Q: What does r2SCAN give for Ta5Nb (Cmmm)?
A: The Ta–Nb nearest-neighbor distance is 2.84 Å and the d<sub>NN</sub>(Ta–Ta) is 2.86 Å.

Task: estimate the PET-OMat-S (machine-learned potential) result for tetragonal UCoSb<sub>2</sub> (No. 129) (remark: not the ground state; without LO-TO splitting).
Answer: top zone-centre optical mode 196 cm⁻¹

Q: What does r2SCAN+rVV10 give for Pm-3m PdCu<sub>3</sub>(100) grown on Ia-3 praseodymium(III) oxide (100) (remark: this method failed a lab check: work of separation)?
A: The separation work is 1.10 J/m².

Q: What does r2SCAN+rVV10 give for monoclinic CPN<sub>3</sub> (No. 4)?
A: The E<sub>f</sub> is 0.05 eV atom⁻¹.

Task: estimate the r2SCAN result for monoclinic molybdenum sesquisulfide (No. 11).
Answer: hyperbolic window width ΔE 0.56 eV, chroma C* 2, CIE 1976 lightness (L*) 69.8, CIELAB a* 0.00, b* component in CIE L*a*b* color space -2 and lowest principal plasma energy 0.97 eV

Task: estimate the r2SCAN result for UPtGe (Imm2).
Answer: mean Bader atomic volume of uranium 20.2 Å^3, mean Bader atomic volume of platinum 22.5 Å^3 and mean Bader atomic volume of germanium 17.4 Å^3

Task: estimate the r2SCAN+U+rVV10 result for monoclinic MnSn<sub>2</sub>F<sub>6</sub> (No. 15).
Answer: ⟨q<sub>Bader</sub>⟩(Mn) 1.64 e, ⟨q<sub>Bader</sub>⟩(Sn) 1.63 e and ⟨q<sub>Bader</sub>⟩(F) -0.82 e

Task: estimate the r2SCAN result for double perovskite La<sub>2</sub>MgSnO<sub>6</sub> (at 600 K).
Answer: third-order anharmonic force in classically sampled thermal configurations as a percent of the harmonic force 21, percentage contribution of four-phonon processes to the scattering of heat-carrying phonons 9 and coherence contribution to lattice thermal conductivity in percent 23

Task: estimate the r2SCAN result for monoclinic neodymium orthoantimonate (No. 14).
Answer: bulk elastic modulus 157 GPa

Task: estimate the r2SCAN+rVV10 result for rhombohedral KAg<sub>2</sub>AcI<sub>6</sub> (No. 148).
Answer: EFG V<sub>zz</sub> (Ac) 2.89 ×10²¹ V/m², (V<sub>xx</sub> − V<sub>yy</sub>)/V<sub>zz</sub> at the Ac site 0.00, EFG V<sub>zz</sub> (I) 20.6 ×10²¹ V/m², (V<sub>xx</sub> − V<sub>yy</sub>)/V<sub>zz</sub> at the I site 0.77, unsigned quadrupole coupling constant (QCC) of I 342 MHz and highest nuclear quadrupole resonance frequency of iodine 94.0 MHz

Task: estimate the r2SCAN result for tetragonal Ni<sub>4</sub>PdPt<sub>4</sub> (No. 139).
Answer: 3d-projected local density of states at the Fermi level per eV per nickel atom 1.63, 4d-projected local density of states at the Fermi level per eV per palladium atom 0.80 and 5d-projected local density of states at the Fermi level per eV per platinum atom 0.69

Q: What does r2SCAN+U give for orthorhombic manganese aluminate (No. 74) (at 600 K)?
A: The frequency below which phonons contribute 50% of κ<sub>L</sub> in 100 nm grains is 119 cm⁻¹ and the frequency below which phonons contribute 90% of κ<sub>L</sub> in 100 nm grains is 407 cm⁻¹.

Q: What does r2SCAN give for tetragonal La<sub>2</sub>MgAu<sub>3</sub>Ga<sub>4</sub> (No. 115)?
A: The real part of the dielectric function at 633 nm is -1.7 and the imaginary part of the dielectric function at 633 nm is 18.

Task: estimate the r2SCAN+rVV10 result for tetragonal Sr<sub>2</sub>Ca<sub>2</sub>Bi<sub>2</sub>O (No. 139) (remark: without LO-TO splitting).
Answer: top zone-centre optical mode 295 cm⁻¹

Task: estimate the r2SCAN result for orthorhombic VMo<sub>2</sub>B<sub>4</sub> (No. 71).
Answer: C44 232 GPa, C55 236 GPa and C66 242 GPa

Task: estimate the r2SCAN+U result for orthorhombic NaNiPdO<sub>4</sub> (No. 74).
Answer: electron band mass 3.00 m0

Q: What does SevenNet-0 (machine-learned potential) give for MnFeCo20Pd2 (Amm2)?
A: The E<sub>f</sub> is 0.03 eV atom⁻¹.

Q: What does r2SCAN give for tetragonal Cu<sub>3</sub>Ag (No. 129)?
A: The ρ<sub>a</sub>(300 K) is 2.4 μΩ·cm and the ρ<sub>c</sub>(300 K) is 2.6 μΩ·cm.

Q: What does r2SCAN give for Sr2CoPdN (P4/mmm)?
A: The interband contribution to ε<sub>2</sub> at 3 eV is 10 and the interband contribution to ε<sub>2</sub> at 5 eV is 3.0.

Q: What does r2SCAN with HSE06 band edges give for v<sub>N</sub> in monoclinic Hf<sub>3</sub>O<sub>3</sub>N<sub>2</sub> (No. 8) (site 2a at 0.16 0 0.51) (remark: further charges may be stable)?
A: The 300 K emission peak width (FWHM) for capture of a CBM electron by the +2 charge state is 0.52 eV.

Task: estimate the r2SCAN+D3(BJ) result for C26H26I2N2S3 (P-1).
Answer: m<sub>h</sub>* (harmonic average over directions) 4.432 m0

Task: estimate the mBEEF result for orthorhombic ordered RbTa<sub>0.5</sub>Nb<sub>0.5</sub>O<sub>3</sub> (No. 44) (remark: doubtful).
Answer: m<sub>h</sub>* (harmonic average over directions) 1.755 m0

Task: estimate the r2SCAN result for tetragonal Pt<sub>6</sub>SnTe<sub>2</sub> (No. 107).
Answer: λ<sub>dip</sub> (reflectance) 740 nm and dip reflectance 52 %

Q: What does r2SCAN+U give for MnGa2SbO8 (Cmmm)?
A: The atomic volume is 10.2 Å³/atom.